DFT results

VO (vanadium monoxide) (Pbcm, no. 57)
functional: HSE06 hybrid DFT
largest atomic moment: 2.12 μB
magnetisation: 0.00 T
lead of parallel spins over the best other order: -462 meV per magnetic atom

LaRhPt3B (P6/mmm, no. 191)
functional: r2SCAN meta-GGA
remark: the magnetic order is undecided
largest atomic moment: 0.15 μB
magnetisation: 0.02 T
size of the spin polarisation at Fermi level: 27 %
lead of parallel spins over the best other order: 1 meV per magnetic atom

CaMn2Ge2H (P4/mmm)
functional: r2SCAN meta-GGA
largest atomic moment: 3.23 μB
magnetisation: 0.00 T
size of the spin polarisation at Fermi level: 0.00 %
lead of parallel spins over the best other order: -173 meV per magnetic atom

Ni2TiO4 (nickel orthotitanate) (Fd-3m, no. 227)
functional: r²SCAN+U
largest atomic moment: 1.69 μB
magnetisation: 0.64 T
lead of parallel spins over the best other order: 1 meV per magnetic atom